{"compound": "Sc₅Hf₂N₇", "space_group": "C2/m, no. 12", "method": "r2SCAN", "unit cell volume (28 atoms) [Å³]": 318.9, "volume per atom [Å³]": 11.39}
{"compound": "BaCo₃Ni₂", "space_group": "P6/mmm, no. 191", "method": "PBEsol", "volume of the conventional unit cell [Å³]": 87.24, "number of atoms in the cell": 6, "volume per atom [Å³]": 14.54}